Calculated properties

ordered Ba$_{0.5}$Sr$_{0.5}$In (Pmm2) by r²SCAN => shear modulus 12.7 GPa, Young's modulus 32.6 GPa, Poisson ratio 0.28, density 5.34 g/cm³, hydrostatic bulk modulus 23.9 GPa, universal anisotropy index 1.3
KRhSSe (R3m) by LDA => volume 20.4 Å³ per atom